Calculated properties

Compound & Symmetry & Theory & Na–Cl nearest-neighbor distance [Å] & Na–Br nearest-neighbor distance [Å] \\
\hline
ordered NaBr$_{0.2}$Cl$_{0.8}$ & R$\bar{3}$m & r2SCAN meta-GGA & 2.82 & 2.92 \\